Computed values

- Y2CoAgBi2 (space group R3m): MACE-MPA-0 (machine-learned potential) cell volume (hexagonal axes) 445.6 Å³, number of atoms in the cell 18
- NbVGaC (space group P-6m2): r2SCAN meta-GGA cell volume (8 atoms) 105.4 Å³